DFT results

tetragonal CNTi₂ [P4/mmm] by PBE -> unit cell volume (4 atoms) 39.40 Å³, volume per atom 9.849 Å³
monoclinic Cd₄PbSe₃Te₂ [Cm] by HSEsol+SOC -> unit cell volume 629.8 Å³, number of atoms in the cell 20
tetragonal As₂BaCa₃O [I4mm] by r2SCAN+rVV10 -> volume of the unit cell (14 atoms) 345.4 Å³
monoclinic As₂CSc₆ [P2₁/c] by r2SCAN -> unit cell volume (18 atoms) 351.5 Å³
gallium nitride by r2SCAN -> conventional cell volume 45.74 Å³, number of formula units Z 2
orthorhombic AlGaN₂ [Pmm2] by r2SCAN -> unit cell volume 130.7 Å³, number of formula units Z 3
Sr2ZrNbO6 [Fm-3m] by PBEsol+U -> volume of the conventional unit cell (Z = 4) 541.2 Å³
Ti3GeO8 [P4122] by r2SCAN -> conventional cell volume 535.2 Å³, number of formula units Z 4, volume per atom 11.15 Å³
cubic S₄TaTl₃ [I4̄3m] by PBE+D3 -> unit cell volume (16 atoms) 450.1 Å³, volume per atom 28.13 Å³
rhombohedral cesium lead fluoride [R3c] by r2SCAN -> conventional cell volume (hexagonal axes) 662.7 Å³, number of atoms in the cell 30, volume per atom 22.09 Å³
cubic CoNb [Pm3̄m] by r2SCAN -> cell volume (2 atoms) 29.26 Å³
orthorhombic RhZr [Pnma] by r2SCAN -> unit cell volume (8 atoms) 144.7 Å³
hexagonal BaIr₂ [P6/mmm] by r2SCAN -> unit cell volume 77.73 Å³, number of atoms in the cell 3
monoclinic ordered In₀.₄Ga₀.₆P [Cm] by PBE -> unit cell volume (20 atoms) 458.6 Å³
orthorhombic ordered Hf₀.₅Ti₀.₅O₂ [Cmmm] by PBEsol -> unit-cell volume 136.1 Å³, number of atoms in the cell 12
W2GaC [P63/mmc] by MS1 -> unit cell volume (Z = 2) 105.0 Å³, volume per atom 13.13 Å³
Pb6Se3S2 [C2/m] by r2SCAN+SOC -> conventional cell volume (Z = 2) 644.6 Å³
trigonal ordered Ga₀.₅Al₀.₅As [P3m1] by PET-OMat-S (machine-learned potential) -> unit cell volume (4 atoms) 94.68 Å³
monoclinic FN₂Ti₂ [C2/c] by r2SCAN -> conventional cell volume (Z = 4) 219.8 Å³
orthorhombic platinum digermanide [Pnnm] by r2SCAN -> volume of the unit cell (6 atoms) 106.4 Å³, volume per atom 17.73 Å³
tetragonal Ca₆Cd₃Ga₂Mg [I4mm] by SevenNet-0 (machine-learned potential) -> cell volume 665.3 Å³, number of formula units Z 2
B2 nickel monosilicide by PBE -> unit cell volume 22.85 Å³, number of atoms in the cell 2
cubic CoNbPb [F4̄3m] by PET-OMAD-S (machine-learned potential) -> unit cell volume 214.4 Å³, number of formula units Z 4
monoclinic Ga₂Mg₇Pd₂ [C2/m] by r2SCAN -> cell volume V 404.8 Å³, number of formula units Z 2
W3Co2Ni [P-3m1] by PBE -> unit cell volume (6 atoms) 80.00 Å³
orthorhombic AsCSc₃ [Cmcm] by r2SCAN -> unit cell volume 346.2 Å³, number of atoms in the cell 20, volume per atom 17.31 Å³
monoclinic Ca₂InSi [P2₁/m] by r2SCAN -> volume of the unit cell 220.2 Å³, number of atoms in the cell 8
orthorhombic Ag₃Au₂ [Immm] by EAM (force field) -> cell volume V (10 atoms) 167.8 Å³
hexagonal N₅Nb₄Ta [P6̄m2] by PBE -> unit cell volume 109.3 Å³, number of formula units Z 1
Pd2Au5Ag2 [C2/m] by EAM (force field) -> unit cell volume (Z = 2) 294.1 Å³
Mg5Zn3S8 [Pm] by HSE06 -> cell volume (16 atoms) 345.6 Å³
1T-titanium diselenide by PBE+D3(BJ) -> cell volume V 61.63 Å³, number of atoms in the cell 3, volume per atom 20.54 Å³